SnGeSi14 [P-42m] was studied in DFT (PBEsol), where its conventional cell volume equals 339.2 Å³ and its number of formula units Z equals 1.
D022 VAl3 [I4/mmm] was studied in OFR2, where its conventional cell volume equals 114.6 Å³, its number of formula units Z equals 2 and its volume per atom equals 14.33 Å³.
Ru3FeSc4 [Im-3m] was studied in MACE-MPA-0 (machine-learned potential), where its conventional cell volume (16 atoms) equals 262.5 Å³.
Au5SbS4 [P-1] was studied in DFT (PBEsol), where its conventional cell volume (10 atoms) equals 211.4 Å³ and its volume per atom equals 21.14 Å³.
RuScAu2O6 [P-1] was studied in r2SCAN meta-GGA, where its conventional cell volume equals 331.8 Å³, its number of formula units Z equals 2 and its volume per atom equals 16.59 Å³.
Within DFT (PBEsol), Ruddlesden-Popper SnBa2O4 is found to have a conventional cell volume (Z = 2) of 227.0 Å³ and a volume per atom of 16.22 Å³.
Al2Se5 [I4/m] was studied in r²SCAN+D4, where its conventional cell volume equals 342.3 Å³, its number of formula units Z equals 2 and its volume per atom equals 24.45 Å³.
Within r²SCAN+D3(BJ), TiW3S4Se4 [P3m1] is found to have a conventional cell volume (Z = 1) of 234.1 Å³ and a volume per atom of 19.51 Å³.
IrNaSe2 [R-3m] was studied in HSE06 hybrid DFT, where its conventional cell volume (hexagonal axes, Z = 3) equals 246.2 Å³.
Within r2SCAN meta-GGA, BaNiF6 [R-3m] is found to have a conventional cell volume (hexagonal axes) of 321.9 Å³ and a number of formula units Z of 3.
Within r2SCAN meta-GGA, SnPd2Li [Fm-3m] is found to have a conventional cell volume of 249.7 Å³, a number of atoms in the cell of 16 and a volume per atom of 15.60 Å³.
InNb2Hf2 [I4/mmm] was studied in MACE-MPA-0 (machine-learned potential), where its conventional cell volume (Z = 2) equals 204.3 Å³.
AlMo4GeC2 [P-6m2] was studied in DFT (PBEsol), where its conventional cell volume equals 104.4 Å³, its number of atoms in the cell equals 8 and its volume per atom equals 13.06 Å³.
Within r2SCAN meta-GGA, InTl2Sc3Te6 [C2/m] is found to have a conventional cell volume (24 atoms) of 757.1 Å³ and a volume per atom of 31.54 Å³.
Ga4In2P3Sb3 [P3m1] was studied in DFT (PBEsol), where its conventional cell volume (12 atoms) equals 311.9 Å³ and its volume per atom equals 25.99 Å³.
Within DFT (PBEsol), PbSn2SiO8 [I-4m2] is found to have a conventional cell volume of 292.5 Å³ and a number of atoms in the cell of 24.
Within PET-OMat-S (machine-learned potential), Ga3Co4Hf2 [C2/m] is found to have a conventional cell volume (Z = 2) of 254.7 Å³ and a volume per atom of 14.15 Å³.
Within r²SCAN+rVV10, ZrBaAs [P4/nmm] is found to have a conventional cell volume (6 atoms) of 195.2 Å³.
Within r2SCAN meta-GGA, Mo2VNaSe6 [P6_3/mcm] is found to have a conventional cell volume (Z = 2) of 456.8 Å³ and a volume per atom of 22.84 Å³.
FeMg10O11 [P-1] was studied in r²SCAN+U, where its conventional cell volume equals 206.6 Å³ and its number of atoms in the cell equals 22.
Within r²SCAN+U, MgV2F6 [P1] is found to have a conventional cell volume of 215.8 Å³ and a number of atoms in the cell of 18.
KSe8 [I-4m2] was studied in DFT-LDA, where its conventional cell volume equals 560.8 Å³ and its number of atoms in the cell equals 18.
Within DFT-LDA, AgZnF3 [Pm-3m] is found to have a conventional cell volume of 60.04 Å³, a number of atoms in the cell of 5 and a volume per atom of 12.01 Å³.
Within PBE+D3, BiSb3S6 [R3m] is found to have a conventional cell volume (hexagonal axes, Z = 3) of 746.5 Å³.
Al4Mo3Nb [I4mm] was studied in SevenNet-l3i5 (machine-learned potential), where its conventional cell volume (16 atoms) equals 251.9 Å³ and its volume per atom equals 15.74 Å³.
Within DFT (PBEsol), InRh3Mg2 [Cmmm] is found to have a conventional cell volume of 182.1 Å³ and a number of atoms in the cell of 12.
Within r2SCAN meta-GGA, Pt3YP [P4mm] is found to have a conventional cell volume of 87.15 Å³, a number of atoms in the cell of 5 and a volume per atom of 17.43 Å³.
Within PET-MAD-S 1.6 (machine-learned potential), CaHgP [P-62m] is found to have a conventional cell volume (9 atoms) of 202.1 Å³ and a volume per atom of 22.45 Å³.
Within r2SCAN meta-GGA, ordered Ta0.75Nb0.25CrB2 [Cm] is found to have a conventional cell volume of 315.1 Å³, a number of atoms in the cell of 32 and a volume per atom of 9.845 Å³.
Within r2SCAN meta-GGA, Mg(OH)F [Pnma] is found to have a conventional cell volume of 143.7 Å³, a number of atoms in the cell of 16 and a volume per atom of 8.980 Å³.
Within r2SCAN meta-GGA, half-Heusler TiIrSb [F-43m] is found to have a conventional cell volume of 231.2 Å³ and a number of atoms in the cell of 12.
ScBiGe2Te6 [R3] was studied in r²SCAN+rVV10, where its conventional cell volume (hexagonal axes) equals 977.1 Å³ and its number of atoms in the cell equals 30.